1. hexagonal ThPdGa (P-62m): DFT (r2SCAN) unit cell volume (Z = 3) 190.1 Å³, volume per atom 21.12 Å³
2. tetragonal TaNiAl$_{2}$ (I-4m2): PET-OMat-S (machine-learned potential) volume of the unit cell 117.9 Å³, number of atoms in the cell 8
3. cubic ordered Mg$_{0.75}$Zn$_{0.25}$O (P-43m): DFT (r2SCAN) volume of the unit cell 94.52 Å³, number of atoms in the cell 8
4. InGa2AlP4 (C2): DFT (r2SCAN) unit cell volume 345.7 Å³, number of formula units Z 2
5. orthorhombic TeSeO$_{4}$ (Pmmn): rev-vdW-DF2 unit-cell volume 185.5 Å³, number of formula units Z 2
6. rhombohedral Co$_{3}$NiAl$_{4}$ (R3): PET-OMat-S (machine-learned potential) volume of the conventional unit cell (hexagonal axes) 291.8 Å³, number of formula units Z 3
7. CrZnTe2 (Pmmm, no. 47): DFT (PBEsol) (remark: not the ground state) unit cell volume (4 atoms) 88.97 Å³
8. Li3TaO4 (P2/c): DFT (r2SCAN) conventional cell volume (48 atoms) 446.4 Å³
9. trigonal PbZn$_{5}$Se$_{3}$Te$_{3}$ (P3m1): PET-OMAD-S+D3(BJ) (machine-learned potential) unit cell volume (Z = 1) 313.9 Å³, volume per atom 26.15 Å³
10. KMnAlF6 (Imma): PBE+U conventional cell volume 541.4 Å³, number of formula units Z 4, volume per atom 15.04 Å³
11. orthorhombic GeSiCl$_{4}$ (Amm2): r2SCAN+rVV10 volume of the unit cell 355.6 Å³, number of formula units Z 2
12. orthorhombic ordered Sn$_{0.5}$Si$_{0.5}$O$_{2}$ (P222$_{1}$): r2SCAN+rVV10 volume of the unit cell 202.3 Å³, number of atoms in the cell 12
13. monoclinic CoCu$_{5}$ (Pm): PET-OMat-S (machine-learned potential) volume of the conventional unit cell (Z = 1) 69.93 Å³, volume per atom 11.66 Å³
14. tetragonal InNbO$_{3}$ (P4mm): DFT (r2SCAN) (remark: doubtful: it relaxed to a cell whose proportions differ from the given one's by over 8%) unit-cell volume (Z = 1) 78.13 Å³
15. monoclinic Cs$_{4}$Mn$_{2}$O$_{5}$ (Cm): PBE+U conventional cell volume 676.9 Å³, number of atoms in the cell 22, volume per atom 30.77 Å³
16. hexagonal AlB$_{5}$N$_{6}$ (P-62m): GFN1-xTB (tight binding) unit cell volume 122.8 Å³, number of atoms in the cell 12, volume per atom 10.23 Å³
17. tetragonal Ag$_{3}$RuO$_{4}$ (P4$_{1}$22): DFT (r2SCAN) unit cell volume (32 atoms) 427.2 Å³
18. HfNb2CN2 (I4mm): MACE-MPA-0 (machine-learned potential) conventional cell volume (12 atoms) 136.4 Å³, volume per atom 11.37 Å³
19. layered lithium cobalt dioxide (R-3m): PBEsol+U unit cell volume (hexagonal axes, 12 atoms) 93.99 Å³
20. monoclinic SrCuInSe$_{3}$ (P2$_{1}$/m): r2SCAN+D3(BJ)-ATM unit-cell volume 290.8 Å³, number of formula units Z 2
21. monoclinic CF$_{2}$OS (P2$_{1}$/c): HSE06+D3(BJ) volume of the conventional unit cell 331.2 Å³, number of atoms in the cell 20
22. Heusler Cu$_{2}$CoSn: PET-OMat-S (machine-learned potential) unit cell volume (Z = 4) 222.4 Å³
23. alpha-Fe$_{2}$O$_{3}$ (R-3c): PBE0 cell volume (hexagonal axes, 30 atoms) 300.9 Å³
24. cubic Sc$_{8}$N$_{7}$ (Fm-3m): DFT (r2SCAN) unit cell volume 731.4 Å³, number of atoms in the cell 60